Simulation summary

DFT (r2SCAN) gives TiFe7 (No. 229) a unit cell volume (Z = 2) of 192.2 Å³ and a volume per atom of 12.01 Å³.
DFT-PBEsol gives CaY2Pt3 (No. 123) a unit cell volume of 123.6 Å³ and a number of formula units Z of 1.
rev-vdW-DF2 predicts that Na2LiGaF6 (No. 225) has a unit cell volume (40 atoms) of 468.3 Å³ and a volume per atom of 11.71 Å³.
DFT-PBEsol gives CuGeBi2 (No. 122) a unit cell volume of 466.5 Å³ and a number of formula units Z of 4.
DFT (r2SCAN) predicts that Ta2NiAl3 (No. 166) has a unit cell volume (hexagonal axes, 18 atoms) of 263.0 Å³ and a volume per atom of 14.61 Å³.
WC predicts that Y3HfN4 (No. 65) has a unit cell volume of 215.0 Å³ and a number of atoms in the cell of 16.
SevenNet-0 (machine-learned potential) predicts that Sn2Cd2SeTe3 (No. 6) has a unit cell volume of 272.9 Å³ and a number of formula units Z of 1.
DFT (r2SCAN) predicts that Lu2YSc3O9 (No. 156) has a unit cell volume of 181.0 Å³ and a number of formula units Z of 1.
DFT-PBEsol gives ordered Ga0.4Al0.6P (No. 8) a unit cell volume (20 atoms) of 406.5 Å³ and a volume per atom of 20.33 Å³.
PET-OMat-S (machine-learned potential) gives Pt2Pd2In (No. 71) a unit cell volume (10 atoms) of 163.7 Å³.
r2SCAN+rVV10 gives Rb2H (No. 166) a unit cell volume (hexagonal axes, 9 atoms) of 391.7 Å³.
r2SCAN+SOC predicts that V5RuGe2 (No. 115) has a unit cell volume (8 atoms) of 105.4 Å³ and a volume per atom of 13.17 Å³.
rSCAN gives ScZr2MgN (P4/mmm) a unit cell volume of 91.41 Å³ and a number of atoms in the cell of 5.
DFT-PBE predicts that Cd3SSe2 (No. 119) has a unit cell volume of 342.3 Å³, a number of formula units Z of 2 and a volume per atom of 28.53 Å³.
GFN1-xTB (tight binding) predicts that InGaAl4As6 (No. 156) has a unit cell volume (Z = 1) of 271.8 Å³ and a volume per atom of 22.65 Å³.
r2SCAN+rVV10 gives strontium aluminum fluoride (SrAlF5) (No. 14) a unit cell volume (56 atoms) of 696.6 Å³.
DFT (r2SCAN) gives TiRh3Zn2 (Cmmm) a unit cell volume of 327.6 Å³ and a number of atoms in the cell of 24.
r2SCAN+U gives VTcO4 (No. 109) a unit cell volume (Z = 4) of 251.8 Å³.
PET-OMat-S+D3(BJ) (machine-learned potential) gives Cs2HfBr4ClI (I4mm) a unit cell volume of 663.6 Å³, a number of formula units Z of 2 and a volume per atom of 36.86 Å³.
MACE-MPA-0 (machine-learned potential) predicts that BaMg2Sb2 (No. 139) has a unit cell volume of 314.9 Å³ and a number of atoms in the cell of 10.
r2SCAN+SOC gives Rh2ZnIn (No. 123) a unit cell volume of 59.40 Å³ and a number of formula units Z of 1.
DFT (r2SCAN) gives SrCu2Ga5 (No. 71) a unit cell volume of 284.2 Å³ and a number of atoms in the cell of 16.
DFT (r2SCAN) predicts that Na8Al6HSi6O26Br (No. 1) has a unit cell volume of 698.4 Å³, a number of formula units Z of 1 and a volume per atom of 14.55 Å³.
DFT-PBE predicts that Al3Ga3As4P2 (No. 8) has a unit cell volume of 543.4 Å³ and a number of formula units Z of 2.